Simulation summary

When tetragonal Al2SiTe (space group I-42d) is calculated with r²SCAN+rVV10, the lattice thermal conductivity along a at 300 K by the Boltzmann equation in r2SCAN is 16.62 W/(m K), the lattice thermal conductivity along b at 300 K by the Boltzmann equation in r2SCAN is 16.62 W/(m K), the lattice thermal conductivity along c at 300 K by the Boltzmann equation in r2SCAN is 14.95 W/(m K), the free path beyond which half of the heat is carried at 300 K by the Boltzmann equation in r2SCAN is 196.1 nm, the mean lattice thermal conductivity with one isotope of each element at 300 K by the Boltzmann equation in r2SCAN is 16.87 W/(m K) and the share of the heat-carrying phonons' scattering that is by four-phonon collisions at 300 K by the Boltzmann equation in r2SCAN is 8.3 %.
When Nb2CrB2 (space group P4/mbm) is calculated with r2SCAN meta-GGA, the volume is 11.4 Å³/atom.
We ran r²SCAN+rVV10 on TeSe2 (space group P21) and found that its calculated band gap is 0.93 eV.
We ran r2SCAN meta-GGA on a (110) slab of cubic VRuAs (vanadium ruthenium arsenide) (space group F-43m) (top layer VRuAs, then VRuAs) and found that its work function is 4.24 eV.
When MgPd4P2 (space group Cmmm) is calculated with r2SCAN meta-GGA (remark: metallic, and in good metals electrons carry most of the heat), the bulk over shear modulus is 4.48, the longitudinal sound speed is 4.84 km/s, the transverse sound speed is 2.01 km/s, the mean sound speed is 2.27 km/s, the Debye temperature is 272 K and the minimum lattice thermal conductivity is 0.79 W/(m K).
When trigonal MgSiTeO6 (space group P-31c) (evaluated at temperature T = 300 K) is calculated with r2SCAN meta-GGA, the lattice thermal conductivity within one 100 nm grain (a) is 12 W/(m K), the lattice thermal conductivity within one 100 nm grain (b) is 12 W/(m K) and the lattice thermal conductivity within one 100 nm grain (c) is 4.6 W/(m K).
When Cu2PtO4 (space group C2/m) is calculated with r2SCAN meta-GGA, the sizes of spin moments (with spin-orbit coupling, Cu) is 0.57 μB.
We ran r2SCAN meta-GGA on orthorhombic MnFe7 intermetallic (space group Pmmm) and found that its bulk modulus is 155 GPa.
We ran r2SCAN meta-GGA on monoclinic La3Cu4Ga2 intermetallic (space group C2/m) and found that its field gradient Vzz (Ga) is 2.53 ×10²¹ V/m², its field gradient's asymmetry (Ga) is 0.15, its quadrupole coupling size (Ga) is 10.5 MHz and its highest NQR line (Ga) is 5.26 MHz.
When NaLa5S8 (space group I-4) is calculated with r2SCAN meta-GGA, the shear modulus is 34.7 GPa, the Young's modulus is 88.8 GPa, the Poisson ratio is 0.28, the density is 4.82 g/cm³, the hydrostatic bulk modulus is 67.2 GPa and the universal anisotropy index is 0.21.
When tetragonal CaCoPN (space group P4/nmm) is calculated with r2SCAN meta-GGA, the volume is 13.2 Å³/atom.
When trigonal RbSrBiCl6 (rubidium strontium bismuth chloride) (space group P-31c) is calculated with r²SCAN+rVV10, the energy above hull is 54 meV/atom, the cohesive energy is 3.49 eV/atom, the density is 3.18 g/cm³ and the formation energy with spin-orbit coupling is -1.970 eV/atom.
When trigonal PbRuTeO6 (space group P312) (at a pressure of 5 GPa) is calculated with CAM-B3LYP, the magnetic moment is 0.22 μB/atom.
When monoclinic GaC3N5 (space group Pm) is calculated with r²SCAN+rVV10, the formation energy is -0.04 eV/atom.
We ran r2SCAN meta-GGA on rhombohedral Ba3(PO4)2 (space group R-3m) (evaluated at temperature T = 600 K) and found that its cubic forces at classical thermal displacements percent of harmonic is 21, its four phonon percent of heat carrying phonons scattering is 29 and its tunnelling percent of conductivity is 33.
When monoclinic Gd8Rh5C12 (gadolinium rhodium carbide) (space group C2/m) is calculated with r2SCAN meta-GGA, the mean Bader basin volume (Gd) is 16.1 Å³, the mean Bader basin volume (Rh) is 20.5 Å³ and the mean Bader basin volume (C) is 12.1 Å³.